| compound | symmetry | system | functional | remark | result |
|---|---|---|---|---|---|
| Ni2PtGa | P4/mmm | (1 1 1) facet | RPBE | on (111), O next to Ni, H to Pt | dissociative adsorption barrier of gas-phase H2O (RPBE) 0.79 eV; ETS for H2O dissociation in RPBE 0.794 eV |
| BaCu2Sb2 | I4/mmm | (116) surface | RPBE | on (116), O next to Ba and Cu, H to Cu and Sb | dissociative adsorption barrier of gas-phase H2O (RPBE) 0.74 eV; dissociation barrier of adsorbed H2O (RPBE) 1.21 eV; ETS for H2O dissociation in RPBE 0.736 eV |